DFT results

With r²SCAN, we obtain for w-AlN a band gap at 300 K in r2SCAN of 4.33 eV. Experiment gives it a band gap of 6.28 eV (wurtzite, 300 K).